When CaMgGeO₄ olivine is calculated with r2SCAN, the per-axis rms displacement of Ca atoms from equilibrium at 0 K is 0.046 Å, the per-axis rms displacement of Mg atoms from equilibrium at 0 K is 0.052 Å, the per-axis rms displacement of Ge atoms from equilibrium at 0 K is 0.036 Å and the per-axis rms displacement of O atoms from equilibrium at 0 K is 0.055 Å.
When MgCu2-type SrAl₂ is calculated with r2SCAN, the per-axis rms displacement of Sr atoms from equilibrium at 0 K is 0.042 Å and the per-axis rms displacement of Al atoms from equilibrium at 0 K is 0.059 Å.
We ran r2SCAN on Sr-åkermanite (Sr₂MgSi₂O₇) and found that its per-axis rms displacement of Sr atoms from equilibrium at 0 K is 0.041 Å, its per-axis rms displacement of Mg atoms from equilibrium at 0 K is 0.050 Å, its per-axis rms displacement of Si atoms from equilibrium at 0 K is 0.042 Å and its per-axis rms displacement of O atoms from equilibrium at 0 K is 0.059 Å.
We ran r2SCAN+U+rVV10 on monoclinic CoTeO₄ (space group P2/m, no. 10) and found that its per-axis rms displacement of Co atoms from equilibrium at 0 K is 0.045 Å, its per-axis rms displacement of Te atoms from equilibrium at 0 K is 0.031 Å and its per-axis rms displacement of O atoms from equilibrium at 0 K is 0.054 Å.
When tetragonal RbNaO (space group P4/nmm, no. 129) is calculated with r2SCAN, the per-axis rms displacement of Rb atoms from equilibrium at 0 K is 0.054 Å, the per-axis rms displacement of Na atoms from equilibrium at 0 K is 0.063 Å and the per-axis rms displacement of O atoms from equilibrium at 0 K is 0.069 Å.
When ferroelectric PbBi₂Nb₂O₉ is calculated with r2SCAN, the per-axis rms displacement of Pb atoms from equilibrium at 0 K is 0.036 Å, the per-axis rms displacement of Bi atoms from equilibrium at 0 K is 0.034 Å, the per-axis rms displacement of Nb atoms from equilibrium at 0 K is 0.033 Å and the per-axis rms displacement of O atoms from equilibrium at 0 K is 0.061 Å.
When Si (space group C2/m) is calculated with r2SCAN, the per-axis rms displacement of Si atoms from equilibrium at 0 K is 0.049 Å.
We ran r2SCAN on rhombohedral Nb₄SiSe₈ (space group R3m, no. 160) and found that its per-axis rms displacement of Nb atoms from equilibrium at 0 K is 0.035 Å, its per-axis rms displacement of Si atoms from equilibrium at 0 K is 0.048 Å and its per-axis rms displacement of Se atoms from equilibrium at 0 K is 0.040 Å.
When ZnNiF4 (space group P-1) is calculated with r2SCAN+U, the per-axis rms displacement of Zn atoms from equilibrium at 0 K is 0.044 Å, the per-axis rms displacement of Ni atoms from equilibrium at 0 K is 0.043 Å and the per-axis rms displacement of F atoms from equilibrium at 0 K is 0.062 Å.
We ran r2SCAN+rVV10 on monoclinic Ag₂In₂TeSe₃ (space group C2, no. 5) and found that its per-axis rms displacement of Ag atoms from equilibrium at 0 K is 0.058 Å, its per-axis rms displacement of In atoms from equilibrium at 0 K is 0.045 Å, its per-axis rms displacement of Te atoms from equilibrium at 0 K is 0.044 Å and its per-axis rms displacement of Se atoms from equilibrium at 0 K is 0.048 Å.
When Fe2TiSi (space group Fm-3m) is calculated with r2SCAN, the per-axis rms displacement of Fe atoms from equilibrium at 0 K is 0.034 Å, the per-axis rms displacement of Ti atoms from equilibrium at 0 K is 0.036 Å and the per-axis rms displacement of Si atoms from equilibrium at 0 K is 0.043 Å.
We ran r2SCAN+rVV10 on rhombohedral Sc₂GeBr₂ (space group R-3m, no. 166) and found that its per-axis rms displacement of Sc atoms from equilibrium at 0 K is 0.047 Å, its per-axis rms displacement of Ge atoms from equilibrium at 0 K is 0.040 Å and its per-axis rms displacement of Br atoms from equilibrium at 0 K is 0.046 Å.